At the r2SCAN+U+rVV10 level, Cu3(SeO3)2F2 in C2/m shows a 2p-projected electron count per F site in the occupied bands of 5.7 and an occupied F 2p band center relative to the valence band maximum of -2.42 eV.
According to r2SCAN, HfRu5Sc4 in P4/mmm has a Drude plasma frequency of 6.46 eV, a √⟨v_F²⟩ of 6.55 ×10⁵ m/s, a resistivity–mean free path product (ρλ) of 8.34 ×10⁻¹⁶ Ω m², an ωp,min of 5.97 eV, an ωp,max of 6.70 eV and a resistivity × MFP along the best axis of 7.87 ×10⁻¹⁶ Ω m².
According to r2SCAN, Au2Ba5Sb in I4/mcm has a cohesive energy of the solid of 3.25 eV/atom and a ρ_calc of 6.43 g/cc.
At the r2SCAN with HSE06 band edges level, S-site F (F(S)) in calcium indium sulfide in Cccm (at fractional coordinates (0.21, 0.93, 0), position 8l) (remark: further charges may be stable) shows a transition level (-/+) above Ev of 2.13 eV and a transition level (-/+) below Ec of 0.98 eV.
At the r2SCAN+U level, Co3Cu2O4 in Pca2_1 shows a maximum local moment m_max of 2.46 μB, a magnetisation μ0M of 0.00 T and a ferromagnetic stabilization energy relative to the lowest competing magnetic order of -43 meV per magnetic atom.
According to r2SCAN, Cd2NSr4 in I4_1/amd has a transport spin polarisation Pt (negative for minority spin) of 0.00 %, a minimum plasma energy ħω_p over all directions of 1.22 eV, a maximum directional plasma frequency ωp,max of 1.53 eV, a ρλ figure of merit of 70.4 10⁻¹⁶ Ω m², a product of bulk resistivity and mean free path along the most favourable axis of 66.8 10⁻¹⁶ Ω m² and a worst-axis ρλ product of 78.9 10⁻¹⁶ Ω m².
According to r2SCAN, Mg2Pt4Si3 in Cmce has a real part of the relative permittivity at 633 nm of -6.3 and an absorptive part ε2 of the complex permittivity for 633 nm light of 15.
At the r2SCAN level, IrPZr in Pnma shows an elastic stiffness constant C11 of 321 GPa, an elastic stiffness constant C12 of 191 GPa, an elastic stiffness constant C13 of 161 GPa, an elastic stiffness constant C22 of 348 GPa, an elastic stiffness constant C23 of 148 GPa and an elastic stiffness constant C33 of 423 GPa.
According to HSE06, GaIn3P4 in I-42m (temperature: 300) has a lattice thermal conductivity along the most conductive direction at room temperature from the Boltzmann transport equation with HSE06 of 46.63 W/(m·K), an average isotopically pure lattice thermal conductivity at room temperature (BTE, HSE06) of 46.75 W/(m·K), a 4ph share of the total scattering rate of heat-carrying phonons at room temperature (HSE06 phonon BTE) of 22.0 %, a phonon mean-free-path at a normalised accumulated thermal conductivity of 0.5 at room temperature (Peierls–Boltzmann equation, HSE06) of 538.1 nm, a phonon thermal conductivity along a at room temperature from the BTE with HSE06 force constants of 46.63 W/(m·K) and a HSE06-BTE κl ∥ b at room temperature of 46.63 W/(m·K).
According to r2SCAN+rVV10, C10H6N4O5Zn in P-1 has an effective mass of holes at 6° to the b-axis of 3.7 m_0 and a hole effective mass at 4 degrees from the crystallographic a direction of 14 m_0.
At the r2SCAN level, NiAl2S4 in Imma (remark: without LO-TO splitting) shows a maximum zone-center phonon frequency (no LO-TO splitting) of 440 1/cm.
According to r2SCAN+rVV10 shifted to the HSE06 gap, LiCePo2 in R-3m has an ordinary index no at 589 nm (E ⊥ c) of 3.64 and a c-axis refractive index at 589 nm of 3.44.
At the r2SCAN level, NiRh4Ge2 in R-3m shows an elastic stiffness constant C11 of 332 GPa, an elastic stiffness constant C12 of 161 GPa, an elastic stiffness constant C13 of 137 GPa, an elastic stiffness constant C33 of 336 GPa, an elastic stiffness constant C44 of 79.8 GPa and an elastic stiffness constant C14 of -0.5 GPa.
According to r2SCAN+rVV10, C2H6NaO3PSe in P2_1/c has a Na-site Vzz of -1.38 ×10²¹ V/m², an electric field gradient asymmetry η at the sodium nucleus of 0.06, a magnitude of the Na quadrupole coupling constant of 3.47 MHz, a maximum sodium nuclear quadrupole resonance (NQR) frequency of 1.74 MHz, a P-site Vzz of -5.45 ×10²¹ V/m² and an electric field gradient asymmetry η at the phosphorus nucleus of 0.79.
According to r2SCAN, AlCu4Si3Y2 in P-4m2 has a compression modulus of 120 GPa.
According to r2SCAN+rVV10, Ce3Cs3PuSe8 in R-3m has a 5p-projected electron count per Cs site in the occupied bands of 6.0, a centroid of the occupied Cs 5p PDOS (EF = 0) of -8.94 eV, a 5d-projected electron count per Ce site in the occupied bands of 1.8 and a 6d-projected electron count per Pu site in the occupied bands of 2.1.
According to r2SCAN with HSE06's shift, Sb47Te16S37 glass (remark: a learned potential made the glass; this method failed a lab check: Tauc gap, between like materials) has a theoretical optical band gap Eg from the Tauc plot of 1.002 eV.
According to r2SCAN + spin-orbit coupling, electrons in Ca2INaO6 in P2_1/c has a S at carrier concentration 1e+18 cm⁻³ and T = 900 K of -601 μV K⁻¹, a S at carrier concentration 1e+19 cm⁻³ and T = 900 K of -403 μV K⁻¹, a S at carrier concentration 1e+20 cm⁻³ and T = 900 K of -214 μV K⁻¹ and a S at carrier concentration 1e+21 cm⁻³ and T = 900 K of -71 μV K⁻¹.
According to r2SCAN, MgNiRhSn in F-43m has a lightness (L*) of 72, a CIELAB a* (+ red, − green) of 1, a yellowness (b*) of 6 and a CIELAB chroma of 6.
At the r2SCAN+rVV10 level, the As7Cs2Li (11-23) surface in R3m (remark: perhaps lowered by a distortion) shows a surface energy γ of 0.23 J/m^2.
According to r2SCAN+rVV10, Ca2HgS6U in R3 has an occupied S 3p band center relative to the valence band maximum of -1.45 eV.
At the r2SCAN level, Rh3Si2Sr3 in Pnma shows an average Bader volume of Sr of 19.3 Å³, an average Bader volume of Rh of 27.8 Å³ and an average Bader volume of Si of 18.0 Å³.
At the r2SCAN level, the Eu2P3Zn2 (10-1) surface in C2/m shows a non-dissociative NH3 adsorption energy with the r2SCAN functional of -0.81 eV.
At the PET-OMAD-S (machine-learned potential) level, CdInTi10 in C2/m (uniaxially strained by -3% along [100]) (remark: doubtful: it relaxed to a cell whose proportions differ from the given one's by over 8%) shows a frequency of the lowest Γ-point optical mode (negative values denote imaginary frequencies) of 90.26 1/cm.
At the r2SCAN level, BiSb2Sc4 in I-42d shows a MFA critical temperature Tc of 761 K, a Weiss constant θ of 761 K and an energy span of the magnon dispersion of 863 meV.
According to r2SCAN, Ti8C2N in C2/m has an average Bader volume of Ti of 14.0 Å³, an average Bader volume of C of 14.3 Å³ and an average Bader volume of N of 11.9 Å³.
At the r2SCAN level, As7Fe12Zr2 in Pm shows a Fermi-level density of states of 0.44 per eV per atom.
At the r2SCAN and r2SCAN+rVV10 level, C4H7KO6 in Cc shows an electronic dielectric constant of 2.35, an ionic dielectric constant of 2.21, a refractive index n of 1.53, a birefringence of 0.089, a sub-bandgap reflectance of 0.044 and an electronic contribution to the polarizability of 12.8 Å³ per formula unit.
At the r2SCAN level, C4NbTa5 in C2/m shows a Drude plasma frequency of 3.32 eV, a √⟨v_F²⟩ of 4.87 ×10⁵ m/s, a resistivity–mean free path product (ρλ) of 23.1 ×10⁻¹⁶ Ω m², an ωp,min of 2.46 eV, an ωp,max of 3.72 eV and a resistivity × MFP along the best axis of 18.9 ×10⁻¹⁶ Ω m².
According to PBEsol, MgPt in P4/mmm has a net magnetization of 0.00 μ_B/atom.
At the HSE06+D3(BJ) level, TaWSe3S in Pm (+1.5% biaxial strain in the (001) plane, other dimensions held) shows a ⟨σ∥⟩ (tension positive) of 3.654 GPa.
At the r2SCAN level, Mg3O12V4Y in P1 shows a maximum local moment m_max of 1.17 μB and a magnetisation μ0M of 0.18 T.